crystal, symmetry, method, distance to the convex hull [meV per atom], E_coh [eV/atom], density of states at the Fermi level [per eV per atom], unrenormalized Sommerfeld coefficient γ_0 [mJ/(mol K²)], density ρ [g cm⁻³], SOC-corrected formation energy [eV/atom]
Y3MgIr8, R3m, r2SCAN, 7, 6.65, 0.80, 22.7, 14.45, -0.741
monoclinic Ru2Sb3Te, "Pm, monoclinic", r2SCAN, 58, 4.02, 0.19, 2.70, 8.72, -0.269